Computed values

Formula	Space group	Functional	Remark	Result
tetragonal TaIrRhZn	I-4m2, #119	DFT-r2SCAN	-	ρ(300 K) 11.7 μΩ·cm
CaMo2O5(SeO3)2	P-1	r²SCAN+rVV10	-	compression modulus 43 GPa
AgCu2AsS4	I-42m	DFT-r2SCAN	-	G 25 GPa; E-modulus 67 GPa
orthorhombic Rb2NaGeBr5	Cmc21, #36	r²SCAN+rVV10	-	mean Bader effective charge QB of Rb 0.84 e; mean Bader effective charge QB of Na 0.88 e; mean Bader effective charge QB of Ge 0.99 e; mean Bader effective charge QB of Br -0.71 e
ZrPd6In	P4/mmm	PET-OMat-S (machine-learned potential)	without LO-TO splitting	highest-frequency Γ mode without LO–TO splitting 192 cm-1
tetragonal TaTe4	P4/mcc, #124	r²SCAN+rVV10	-	L* 72; CIELAB a* (+ red, − green) -1; yellowness (b*) 0.00; chroma (C*ab) 1
hexagonal Zr3AlN2	P63/mmc, #194	optB88-vdW	-	density of states within about 0.4 eV of the Fermi energy 0.453 states/eV per atom
Hf2ZrCoCu2Al3	Amm2	DFT-r2SCAN	-	ρλ product along the least favorable axis 22.4 ×10⁻¹⁶ Ω m²